Computed values

At the MACE-MPA-0 (machine-learned potential) level, Ni8CuAg (P4/m, tetragonal) shows a lowest optical phonon at the zone centre (negative if imaginary) of 120.4 cm⁻¹.
At the DFT-PBEsol level, ScCu2GaO4 (P-3m1, trigonal) shows a lowest optical phonon at the zone centre (negative if imaginary) of 51.03 cm⁻¹, a mean electronic relative permittivity of 6.141 and a long-wavelength refractive index (mean over directions) of 2.478.
According to optPBE-vdW, CsCl-type potassium hydride (Pm-3m, cubic) (+2.4% equibiaxial strain in (001), other strain components zero) has a lowest optical phonon at the zone centre (negative if imaginary) of 355.9 cm⁻¹.
According to DFT-r2SCAN, Cs2PtCl2Br2 (Pmm2, orthorhombic) (-1% isotropic strain within the (001) plane) has a lowest optical phonon at the zone centre (negative if imaginary) of 51.33 cm⁻¹, a mean electronic relative permittivity of 2.678 and a long-wavelength refractive index (mean over directions) of 1.636.
According to DFT-HSE06, MgCuO2 (Cmme, orthorhombic) (uniaxial [010] strain of -3%) has a lowest optical phonon at the zone centre (negative if imaginary) of 144.3 cm⁻¹.
According to DFT-PBEsol, Cd3ZnSe4 (R3m) has a lowest optical phonon at the zone centre (negative if imaginary) of 28.21 cm⁻¹.
According to DFT-r2SCAN, In5GaP5As (P3m1, trigonal) (+2% isotropic strain within the (11-20) plane) has a lowest optical phonon at the zone centre (negative if imaginary) of 33.96 cm⁻¹.
At the SevenNet-l3i5 (machine-learned potential) level, lanthanum oxytelluride (P-3m1, trigonal) shows a lowest optical phonon at the zone centre (negative if imaginary) of 81.15 cm⁻¹.
At the PET-OMAD-S (machine-learned potential) level, BaPtInSn2 (Imm2) (-1.6% biaxial strain in the (001) plane) shows a lowest optical phonon at the zone centre (negative if imaginary) of 48.67 cm⁻¹.
At the DFT-HSE06 level, K2CuIrH6 (P-3m1, trigonal) (-0.5% isotropic strain within the (0001) plane) shows a lowest optical phonon at the zone centre (negative if imaginary) of -29.43 cm⁻¹.
According to BEEF-vdW, WSSe (R3m, rhombohedral) has a lowest optical phonon at the zone centre (negative if imaginary) of 194.8 cm⁻¹.
According to DFT-PBEsol, Ti2Au (I4/mmm, tetragonal) has a lowest optical phonon at the zone centre (negative if imaginary) of 125.2 cm⁻¹.
According to Stillinger-Weber (force field), a 2D slab of WMoS3Se (uniaxial strain εyy = +1%, y in-plane and ⊥ shortest lattice vector) has a lowest optical phonon at the zone centre (negative if imaginary) of 129.7 cm⁻¹.
According to DFT-r2SCAN, gadolinium orthogallate (R-3c, rhombohedral) (lattice fixed to that of GdAlO3) has a lowest optical phonon at the zone centre (negative if imaginary) of -51.73 cm⁻¹.
At the DFT-r2SCAN level, rhombohedral bismuth shows a lowest optical phonon at the zone centre (negative if imaginary) of 87.94 cm⁻¹.
According to r2SCAN+rVV10, Zr2SSeTe2 (P3m1, trigonal) has a lowest optical phonon at the zone centre (negative if imaginary) of 23.75 cm⁻¹.